Crystal	Space group	Functional	Remark	Result
SrCaMgP2	Cmc21	PET-OMAD-S (machine-learned potential)	-	unit cell volume 483.9 Å³; number of formula units Z 4; volume per atom 24.20 Å³
PdIn	P63/mmc, hexagonal	r2SCAN+rVV10	-	unit cell volume (Z = 2) 79.72 Å³; volume per atom 19.93 Å³
CrWSi2C4	P3m1, trigonal	PBEsol	-	unit cell volume 87.42 Å³; number of formula units Z 1
ZnAuTi4C2	P-6m2, hexagonal	r2SCAN	-	unit cell volume (Z = 1) 110.1 Å³; volume per atom 13.76 Å³
CaCoCu2	R3m	HSE06	-	unit cell volume (hexagonal axes, Z = 3) 233.2 Å³
AuAgZn8	P2/m, monoclinic	BEEF-vdW	-	unit cell volume 164.7 Å³; number of atoms in the cell 10; volume per atom 16.47 Å³
MgS2O7	P-1, triclinic	PET-OMat-S (machine-learned potential)	-	unit cell volume 283.2 Å³; number of atoms in the cell 20; volume per atom 14.16 Å³
Pd5PtFeMn	Pmmm, orthorhombic	SevenNet-0 (machine-learned potential)	-	unit cell volume (Z = 1) 119.6 Å³; volume per atom 14.95 Å³
In3Ga2PSb4	R3m	PBE	-	unit cell volume (hexagonal axes) 954.2 Å³; number of formula units Z 3
YSc7N8	Cmmm, orthorhombic	LDA	-	unit cell volume 362.1 Å³; number of atoms in the cell 32
TiNb5C3N3	P3m1, trigonal	PBEsol	-	unit cell volume (Z = 1) 129.8 Å³
Ti2NiPt	P4mm	HSE06	-	unit cell volume 59.20 Å³; number of formula units Z 1; volume per atom 14.80 Å³
NiMnSrAs2	I-4m2, tetragonal	r2SCAN	-	unit cell volume 197.9 Å³; number of formula units Z 2; volume per atom 19.79 Å³
Bi2SmO4Cl	P4/mmm, tetragonal	r2SCAN	doubtful: the cell isn't fully relaxed	unit cell volume (Z = 1) 137.2 Å³
MgCdBe2S4	I-4	r2SCAN	-	unit cell volume 297.3 Å³; number of atoms in the cell 16; volume per atom 18.58 Å³
SnIn2CdSe4	I-42m, tetragonal	r2SCAN+rVV10	-	unit cell volume 436.8 Å³; number of formula units Z 2